Simulation summary

Cr2N (space group P-31m) / r2SCAN0 / spin moment of Cr 2.76 μB
rhombohedral chromic sulphate (Cr₂(SO₄)₃) (space group #148) / BLYP / spin moment of Cr 2.39 μB